{"formula": "Sc3URe8", "sg": "P3m1", "xc": "r2SCAN meta-GGA", "remark": "doubtful", "volume of the conventional unit cell [Å³]": 210.2, "number of formula units Z": 1}